First-principles data

Calculations on SbNSe (space group P2_1/c, No. 14) with HSE yield a calculated E_gap of 1.8 eV.